Computed values

According to r2SCAN meta-GGA, orthorhombic Fr4HBr3 (Cmmm, orthorhombic) has a bandgap (r2SCAN, SOC not included) of 3.24 eV. At the r2SCAN meta-GGA level, cubic Sc-Mg-Ga compound Sc2MgGa (Fm-3m, cubic) shows a shear modulus of elasticity of 41.6 GPa, a modulus of elasticity in tension of 104 GPa, a Poisson coefficient of 0.25, a ρ_calc of 3.78 g cm⁻³, an inverse volume compressibility of 68.7 GPa and an A^U of 3.5. According to r2SCAN meta-GGA, cubic Ca-Pd-Ga compound Ca3Pd6Ga2 (Im-3m, cubic) has an electron population outside the atomic regions per formula unit of 0.14. At the G0W0+BSE level, monoclinic C6Br4O6Ru2 (C2/m, monoclinic) shows an electron–hole binding energy of the lowest direct excitonic state of 1.693 eV, a lowest dipole-allowed exciton energy of 3.768 eV and a n at 589 nm including e–h interaction of 1.829. At the a search for hops corrected in HSE06 (with a learned potential, which alone relaxed some or all structures) level, anatase titanium dioxide (I41/amd, tetragonal) (ion: O, by: vacancy, directions: 3) shows a HSE06 hybrid-functional 3D percolation barrier for oxygen vacancy hopping of 1.62 eV. At the HSE06 hybrid DFT level, the boron–vacancy pair (B_C–V_C) in cubic diamond (carbon) (remark: B_C–v_C(-3) may not be converged) shows an Eb for B_C^{-} + V_C^{2-} -> (B_C-V_C)^{3-} (positive = bound) of -1.00 eV. At the r2SCAN+rVV10 level, orthorhombic potassium lead tin sulfide K2PbSnS4 (Pmn21, orthorhombic) shows an energy above the hull (EAH) of 74 meV atom⁻¹, an E_coh of 3.51 eV/atom, a ρ_calc of 3.41 g cm⁻³ and a formation energy with SOC of -0.894 eV/atom. According to r2SCAN meta-GGA, tetragonal tantalum gallium boride Ta5GaB2 (I4/mcm, tetragonal) has an occupation n_2p per B atom of 2.6 and an occupied B 2p band center relative to the Fermi level of -3.41 eV. According to DFT (PBEsol), hexagonal WS2O (P6/mmm, hexagonal) has a volume per atom of 22.6 Å³/atom. At the r2SCAN meta-GGA level, rhombohedral BaGe(BO3)2 (R-3, rhombohedral) shows a centroid of the Ba-projected phonon DOS of 98 cm⁻¹, a centroid of the Ge-projected phonon DOS of 280 cm⁻¹, a centroid of the B-projected phonon DOS of 903 cm⁻¹ and a centroid of the O-projected phonon DOS of 516 cm⁻¹. At the r2SCAN meta-GGA level, triclinic CsGeTaS5 (P-1, triclinic) (+2.4% biaxial strain in the (001) plane) shows a longest Ta bond length in the first coordination shell of 2.659 Å and a lattice strain perpendicular to the (001) planes of -1.740 %. At the r2SCAN meta-GGA level, tetragonal B2CS (I-42d, tetragonal) shows an energy above the hull (EAH) of 75 meV atom⁻¹, an E_coh of 5.96 eV/atom and a ρ_calc of 3.09 g cm⁻³. According to r2SCAN meta-GGA, gahnite (zinc aluminate) has an electron Fröhlich coupling constant of 1.45, a conduction-band polaron binding energy of 138 meV, a polaron-renormalized electron effective mass of 0.49 mₑ, a Frohlich coupling strength for holes of 3.55, a stabilisation energy of the hole polaron of 348 meV and a m_pol (holes) of 5.4 mₑ. At the r2SCAN shifted to the HSE06 gap level, LiN3·H2O (P63/mcm) shows an energy at which direct absorption first reaches 1 per micrometre of 5.55 eV, a computed blueshift of the absorption onset from the bandgap of 0.54 eV, an energy at which direct absorption first reaches 10 per micrometre of 5.60 eV, an optical absorption coefficient for vertical transitions at a wavelength of 589 nm of 0.00 per μm and a photovoltaic efficiency limit of a 0.5 μm film from direct optical transitions of 0.0 %. At the BEEF-vdW level, cubic sodium potassium phosphide NaK2P (Fm-3m, cubic) shows a lowest q = 0 optical phonon frequency ν_opt (minus sign if imaginary) of 74.61 cm⁻¹. According to CHGNet 0.3.0 (machine-learned potential), Na3CrO4 (I-42m) has a shear modulus (VRH average) of 6.97 GPa, a VRH-averaged elastic modulus E of 19.64 GPa, a stiffness matrix element C11 of 74.73 GPa, a stiffness matrix element C12 of 15.15 GPa, a stiffness matrix element C13 of 22.10 GPa and a stiffness matrix element C33 of 58.21 GPa. According to r2SCAN+rVV10, monoclinic Y4GeBiSe2 (P2/m, monoclinic) has a shear modulus of elasticity of 46.0 GPa, a modulus of elasticity in tension of 114 GPa, a Poisson coefficient of 0.24, a ρ_calc of 6.32 g cm⁻³, an inverse volume compressibility of 71.8 GPa and an A^U of 0.68. At the r2SCAN meta-GGA level, cubic Zr-Rh-Al compound Zr3Rh4Al8 (Fm-3m, cubic) shows a B0 of 160 GPa. At the r2SCAN+rVV10 level, (NH4)2PtCl6 (Fm-3m) shows a stiffness matrix element C11 of 34.9 GPa, a stiffness matrix element C12 of 17.4 GPa and a stiffness matrix element C44 of 15.3 GPa. According to SevenNet-0 (machine-learned potential), Ba2Pt2Zn (R-3m) (on the lattice of Ba2Rh2Zn) (remark: doubtful: it relaxed to a cell whose proportions differ from the given one's by over 8%) has a lowest q = 0 optical phonon frequency ν_opt (minus sign if imaginary) of 46.15 cm⁻¹. According to r2SCAN+rVV10, a CrB(010)/TiN(100) stack has a work per unit area to separate the interface into two free surfaces of 5.64 J/m^2, a minimum interfacial distance of 1.95 Å and a Φ(CrB) − Φ(TiN) of 1.25 eV. At the r2SCAN meta-GGA level, tetragonal calcium aluminum niobium oxide Ca2AlNbO6 (I4/m, tetragonal) shows an electron effective mass m* of 1.39 mₑ. At the r2SCAN meta-GGA level, orthorhombic Sc-Ag-Ga compound ScAgGa (Imm2, orthorhombic) shows a ħω_p of 3.54 eV, an RMS Fermi velocity of 4.81 ×10⁵ m/s, a ρ0λ product of 20.2 ×10⁻¹⁶ Ω m², an ωp,min of 3.19 eV, an ωp,max of 3.77 eV and a best-axis ρλ of 16.1 ×10⁻¹⁶ Ω m². According to AM05, tetragonal cesium tetrabromopalladate(II) (I4/mmm, tetragonal) has a formation enthalpy of -1.26 eV/atom.